Computed values

Q: What does r2SCAN+rVV10 give for La6BiAs2Se3 [C2/m, No. 12]?
A: The La 5d partial density of states at the Fermi level per eV per La atom is 0.58, the La 4f partial density of states at the Fermi level per eV per La atom is 0.11, the Bi 6s partial density of states at the Fermi level per eV per Bi atom is 0.002, the Bi 6p partial density of states at the Fermi level per eV per Bi atom is 0.11, the As 4s partial density of states at the Fermi level per eV per As atom is 0.001 and the As 4p partial density of states at the Fermi level per eV per As atom is 0.059.

Q: What does r2SCAN give for Ca3Al2Sn3 [Pnma]?
A: The Ca 3d partial density of states at the Fermi level per eV per Ca atom is 0.039, the Al 3p partial density of states at the Fermi level per eV per Al atom is 0.026, the Sn 5s partial density of states at the Fermi level per eV per Sn atom is 0.005 and the Sn 5p partial density of states at the Fermi level per eV per Sn atom is 0.066.

Task: estimate the r2SCAN result for Sc3MgN [Pm, No. 6].
Answer: Sc 3d partial density of states at the Fermi level per eV per Sc atom 0.88 and N 2p partial density of states at the Fermi level per eV per N atom 0.044

Q: What does r2SCAN give for Ti2Zn5Sn [Pbam]?
A: The Ti 3d partial density of states at the Fermi level per eV per Ti atom is 1.24, the Zn 3d partial density of states at the Fermi level per eV per Zn atom is 0.010, the Sn 5s partial density of states at the Fermi level per eV per Sn atom is 0.004 and the Sn 5p partial density of states at the Fermi level per eV per Sn atom is 0.11.

Task: estimate the r2SCAN result for YPTe [Pnma, No. 62].
Answer: Y 4d partial density of states at the Fermi level per eV per Y atom 0.011, P 3p partial density of states at the Fermi level per eV per P atom 0.034, Te 5s partial density of states at the Fermi level per eV per Te atom 0.001 and Te 5p partial density of states at the Fermi level per eV per Te atom 0.020

Q: What does r2SCAN give for Ni2Rh [Cmcm]?
A: The Ni 3d partial density of states at the Fermi level per eV per Ni atom is 0.80 and the Rh 4d partial density of states at the Fermi level per eV per Rh atom is 0.71.

Q: What does r2SCAN give for Sc2Pt4Si3 [Cmce, No. 64]?
A: The Sc 3d partial density of states at the Fermi level per eV per Sc atom is 0.55, the Pt 5d partial density of states at the Fermi level per eV per Pt atom is 0.14 and the Si 3p partial density of states at the Fermi level per eV per Si atom is 0.21.

Task: estimate the r2SCAN result for SrY2Ni4Ga2 [C2/m, No. 12].
Answer: Sr 4d partial density of states at the Fermi level per eV per Sr atom 0.30, Y 4d partial density of states at the Fermi level per eV per Y atom 0.71, Ni 3d partial density of states at the Fermi level per eV per Ni atom 0.53, Ga 4s partial density of states at the Fermi level per eV per Ga atom 0.029 and Ga 4p partial density of states at the Fermi level per eV per Ga atom 0.49

Task: estimate the r2SCAN result for TaRhPt3 [C2/c].
Answer: Ta 5d partial density of states at the Fermi level per eV per Ta atom 0.70, Rh 4d partial density of states at the Fermi level per eV per Rh atom 1.37 and Pt 5d partial density of states at the Fermi level per eV per Pt atom 0.76

Task: estimate the r2SCAN result for PuSi [Pnma, No. 62].
Answer: Pu 6d partial density of states at the Fermi level per eV per Pu atom 0.21, Pu 5f partial density of states at the Fermi level per eV per Pu atom 0.47 and Si 3p partial density of states at the Fermi level per eV per Si atom 0.079

Q: What does r2SCAN give for FeNi3Ge [C2/c]?
A: The Fe 3d partial density of states at the Fermi level per eV per Fe atom is 0.40, the Ni 3d partial density of states at the Fermi level per eV per Ni atom is 0.47, the Ge 4s partial density of states at the Fermi level per eV per Ge atom is 0.036 and the Ge 4p partial density of states at the Fermi level per eV per Ge atom is 0.25.

Task: estimate the r2SCAN result for ScIrIn [P-62m, No. 189].
Answer: Sc 3d partial density of states at the Fermi level per eV per Sc atom 0.70, Ir 5d partial density of states at the Fermi level per eV per Ir atom 0.38, In 5s partial density of states at the Fermi level per eV per In atom 0.030 and In 5p partial density of states at the Fermi level per eV per In atom 0.52

Task: estimate the r2SCAN result for Pd3PtGe [C2/m, No. 12].
Answer: Pd 4d partial density of states at the Fermi level per eV per Pd atom 0.40, Pt 5d partial density of states at the Fermi level per eV per Pt atom 0.44, Ge 4s partial density of states at the Fermi level per eV per Ge atom 0.11 and Ge 4p partial density of states at the Fermi level per eV per Ge atom 0.25

Q: What does r2SCAN give for In7Bi [Fm-3m]?
A: The In 5s partial density of states at the Fermi level per eV per In atom is 0.14, the In 5p partial density of states at the Fermi level per eV per In atom is 0.27, the Bi 6s partial density of states at the Fermi level per eV per Bi atom is 0.036 and the Bi 6p partial density of states at the Fermi level per eV per Bi atom is 0.49.

Q: What does r2SCAN give for Pd2HfIn [P4/mmm, No. 123]?
A: The Pd 4d partial density of states at the Fermi level per eV per Pd atom is 0.21, the Hf 5d partial density of states at the Fermi level per eV per Hf atom is 0.81, the In 5s partial density of states at the Fermi level per eV per In atom is 0.076 and the In 5p partial density of states at the Fermi level per eV per In atom is 0.40.

Q: What does r2SCAN+rVV10 give for Hg3GaBr [C2, No. 5]?
A: The Hg 5d partial density of states at the Fermi level per eV per Hg atom is 0.010, the Ga 4s partial density of states at the Fermi level per eV per Ga atom is 0.12, the Ga 4p partial density of states at the Fermi level per eV per Ga atom is 0.36 and the Br 4p partial density of states at the Fermi level per eV per Br atom is 0.078.